Q: What does HSE give for Cu3(PO4)2·H2O in C2/c?
A: The maximum magnitude of the atomic-sphere moment μ(Cu) is 0.80 μB.

Q: What does GGA-PBEsol give for Ca2CdO3 in Immm, orthorhombic?
A: The vt (polycrystal) is 3.631 km/s and the Debye temperature from elastic wave velocities is 508.3 K.

Task: estimate the r²SCAN result for Mg2MnPd3 in C2/m, monoclinic.
Answer: NN Mg–Pd separation 2.70 Å and NN Mn–Pd separation 2.71 Å

Q: What does r2SCAN with HSE06 band edges give for the point defect In_Cu in ordered CuInSe1.5S0.5 in C2, monoclinic (in the growth that favours it most) (remark: further charges may be stable)?
A: The defect formation energy at mid-gap is 0.37 eV.

Task: estimate the r²SCAN result for Pd4Ge in P-1, triclinic.
Answer: elastic shear modulus 36 GPa and Young's modulus 101 GPa

Q: What does r²SCAN give for Ba8Bi4O17 in Cm, monoclinic?
A: The NN Bi–O separation is 2.05 Å and the NN Ba–O separation is 2.47 Å.

Task: estimate the r2SCAN+U result for VSbO2 in C2/m, monoclinic.
Answer: resistivity × MFP, worst axis 101 ×10⁻¹⁶ Ω m² and transport spin polarization Pt -19 %

Task: estimate the r2SCAN+rVV10 shifted to the HSE06 gap result for BaAg6Te4 in Cm, monoclinic.
Answer: long-wavelength index of refraction 3.31, optical dielectric constant 10.9, real part of the complex refractive index at 589 nm 3.93, birefringence Δn at long wavelengths 0.142, refractive-index anisotropy at 589 nm 0.559 and direct absorption edge (α = 1 μm⁻¹) 0.75 eV

Q: What does r2SCAN, quasi-harmonic to first order give for Cr4SnS8 in F-43m, cubic?
A: The direction-averaged linear expansion coefficient αL(300 K) computed with the r2SCAN functional is 8.8 ppm/K, the r2SCAN average linear TEC in the range 300–1000 K is 9.7 ppm/K, the Grüneisen γ (300 K, r²SCAN) is 0.847 and the constant-volume thermal pressure coefficient at room temperature from the r2SCAN functional is 1.57 MPa/K.

Task: estimate the r²SCAN result for TaPd2Au2 in C2/m, monoclinic.
Answer: absorption cross section per unit volume of a small sphere in water from 400 to 700 nm 9.8 μm²/μm³ and absorption cross section per unit volume of a small sphere in water from 700 to 1350 nm 3.1 μm²/μm³

Q: What does r²SCAN give for La2Ni9In in Cmmm, orthorhombic?
A: The La-site Vzz is 8.85 ×10²¹ V/m², the EFG asymmetry (La) is 0.10, the modulus of the lanthanum nuclear quadrupole coupling e²Qq/h is 44.1 MHz, the position of the highest-frequency peak in the lanthanum NQR spectrum is 9.44 MHz, the In-site Vzz is -15.2 ×10²¹ V/m² and the EFG asymmetry (In) is 0.67.

Task: estimate the r²SCAN result for MoFeP in Pnma.
Answer: d(log moment)/d(log volume) 2.99 and bulk modulus under hydrostatic loading 283 GPa

Task: estimate the r²SCAN result for a (331)-oriented surface of YPd2 in Fd-3m, cubic.
Answer: electron work function 3.5 eV

Q: What does r²SCAN give for Sr2IrZn2 in C2/m?
A: The interband imaginary permittivity ε″ at 3 eV is 9.5 and the interband imaginary permittivity ε″ at 5 eV is 3.0.

Q: What does r2SCAN+rVV10 give for C18H8N5S2 in P21/m?
A: The interband imaginary permittivity ε″ at 3 eV is 0.70 and the interband imaginary permittivity ε″ at 5 eV is 4.1.

Q: What does r2SCAN+rVV10 give for Zr2Nb2C3 in C2/m?
A: The volume per atom is 14 A^3/atom.